DFT results

formula; symmetry; system; functional; result
monoclinic W₂MoO₇; P2₁/c; -; r2SCAN+U+rVV10; "largest local moment 1.67 μB; saturation magnetisation μ_0M_s 0.40 T; E(lowest non-FM order) − E(FM) 2 meV per magnetic atom"
trigonal NiPtCl₆; P-31c; -; HSE06; "calculated lowest direct bandgap 3.30 eV; calculated band gap including spin-orbit coupling 3.28 eV"
B19 WIr; Pmma; -; r2SCAN; worst-axis resistivity scaling figure of merit ρ0 × λ 9.12 ×10⁻¹⁶ Ω m²
marcasite-type RuAs2; Pnnm; at 600 K; r2SCAN; "upper cut-off frequency enclosing 50% of the integrated spectral thermal conductivity κ(ω) 119 cm⁻¹; upper cut-off frequency enclosing 90% of the integrated spectral thermal conductivity κ(ω) 210 cm⁻¹"
C3H6BiI2NS2; C2/c; -; r2SCAN+rVV10; "electron DOS mass mde 5.4 m_e; 300 K effective density of conduction-band states NC 3.1e+20 cm⁻³; splitting between the lowest and second-lowest conduction bands 0.11 eV; effective mass (holes) 4.7 m_e; effective hole mass for density of states calculations 6.1 m_e; NV (300 K) 3.8e+20 cm⁻³"
rhombohedral ZnHgTi₂O₆; R3; +2.4% uniaxial strain along [0001], other dimensions held; r2SCAN; "minimum optical phonon frequency ω_min at the Γ point (imaginary modes negative) 83.14 cm⁻¹; average high-frequency dielectric constant 5.813; long-wavelength refractive index n∞ averaged over polarisation directions 2.411; refractive index difference ne − no -0.165"
MgV2O4; P1; -; r2SCAN+U; "mean Bader atomic volume of magnesium 5.0 Å3; mean Bader atomic volume of vanadium 8.1 Å3; mean Bader atomic volume of oxygen 13.4 Å3"
LaMg2Ni2; C2/m; -; r2SCAN; "elastic constant C44 44.1 GPa; elastic constant C55 27.2 GPa; elastic constant C66 19.8 GPa; elastic constant C15 3.5 GPa; elastic constant C25 -7.5 GPa; elastic constant C35 -6.0 GPa"
CaCoGe2; Cmcm; -; r2SCAN; "average Bader charge of Ca 1.35 e; average Bader charge of Co -0.49 e; average Bader charge of Ge -0.43 e"
Mo3S3Se2Te; Cm; -; r2SCAN+D3(BJ); "a-axis lattice constant 16.94 Å; b lattice parameter 3.276 Å; c-axis lattice parameter 6.772 Å; density ρ 6.163 g/cm3; average nearest-neighbor distance 2.460 Å; interaxial angle β in the conventional cell 106.2 deg"
tetragonal AlB₂N₂P; I-4m2; -1.5% uniaxial strain along [001]; PET-OMAD-S (machine-learned potential); cell volume per atom 9 Å^3/atom
monoclinic Nb₂SiTe₄; P2₁/c; Se_Te defect, site 4e at 0.12 0.73 0.88, in the growth that favours it most; r2SCAN+rVV10 with HSE06 band edges; defect formation energy at mid-gap 0.07 eV